Computed values

Q: What does r2SCAN give for Ni7Ta (space group P-6m2, no. 187)?
A: The volume of the conventional unit cell (8 atoms) is 90.09 Å³ and the volume per atom is 11.26 Å³.

Q: What does PBEsol+D3(BJ) give for Ga2Li2S3Te (space group C2, no. 5)?
A: The unit-cell volume is 339.2 Å³ and the number of formula units Z is 2.